Ag3ThBr2Cl6 (space group C2/m) was studied in r²SCAN+rVV10, where its intensity reflection coefficient at 450 nm equals 11 %, its intensity reflection coefficient at 550 nm equals 10 %, its intensity reflection coefficient at 633 nm equals 8 % and its intensity reflection coefficient at 650 nm equals 8 %.
Within r²SCAN+rVV10, BaSr2Pt (space group Cmcm) is found to have a number of 5p electrons per barium atom in filled states of 6.0, an EF-referenced center of mass of the occupied Ba 5p partial DOS of -14.21 eV, a number of 5d electrons per platinum atom in filled states of 9.5 and an EF-referenced center of mass of the occupied Pt 5d partial DOS of -2.94 eV.